DFT results

At the r2SCAN level, CoBa2AsO6 in R-3m, no. 166 shows a volume of the unit cell (hexagonal axes) of 782.4 Å³, a number of formula units Z of 6 and a volume per atom of 13.04 Å³.

At the PBE+D3(BJ) level, SiTe2 in Ibam, no. 72 shows a unit cell volume (12 atoms) of 383.0 Å³.

At the PBEsol level, BaPt2BiSb in P21/m shows a volume of the unit cell (Z = 2) of 245.7 Å³.

According to r2SCAN+rVV10, NbW5Ta6 in Immm, no. 71 has a unit cell volume (Z = 2) of 404.1 Å³ and a volume per atom of 16.84 Å³.

According to r2SCAN+rVV10, Ba4BiTe3 in Pm-3m has a unit cell volume of 349.6 Å³ and a number of formula units Z of 1.

At the rVV10 level, SO2 in Aea2, no. 41 (remark: doubtful: two programs disagree under rVV10) shows a unit cell volume of 205.5 Å³ and a number of formula units Z of 4.

According to rev-vdW-DF2, WAu2S4 in I-42m, no. 121 (remark: doubtful) has a unit cell volume of 327.9 Å³, a number of formula units Z of 2 and a volume per atom of 23.42 Å³.

At the PBE level, Cs2IBr in P4/mmm, no. 123 shows a conventional cell volume of 175.7 Å³ and a number of formula units Z of 1.

At the PET-MAD-S 1.6 (machine-learned potential) level, Al4SrBaGe4 in Cmmm, no. 65 (remark: doubtful: it relaxed to a cell whose proportions differ from the given one's by over 8%) shows a cell volume (20 atoms) of 459.5 Å³ and a volume per atom of 22.97 Å³.

At the r2SCAN+rVV10 level, LuZrN2 in P4/mmm shows a volume of the unit cell (4 atoms) of 50.06 Å³.

According to r2SCAN, Sn4LiPt3Sr2 in P-4m2, no. 115 has a unit cell volume of 232.9 Å³, a number of atoms in the cell of 10 and a volume per atom of 23.29 Å³.

At the r2SCAN+rVV10 level, La10S19 in P42/n shows a unit cell volume (58 atoms) of 1358 Å³.

According to r2SCAN, InPO2S2 in P1 has a conventional cell volume (Z = 1) of 128.7 Å³.

According to r2SCAN+rVV10, C4H11Br2N in Pnma, no. 62 has a unit cell volume of 754.6 Å³ and a number of formula units Z of 4.

According to EAM (force field), CuAl6 in Fmmm has a volume of the conventional unit cell of 447.7 Å³ and a number of atoms in the cell of 28.

At the rVV10 level, C5H8BrIN2OSe in P-1, no. 2 shows a volume of the unit cell of 502.5 Å³ and a number of formula units Z of 2.